Calculations on MgNiSn4 (I4/mcm) with DFT-r2SCAN yield a reflectivity for light of wavelength 450 nm of 69 %, a reflectivity for light of wavelength 550 nm of 69 %, a reflectivity for light of wavelength 633 nm of 67 % and a reflectivity for light of wavelength 650 nm of 66 %.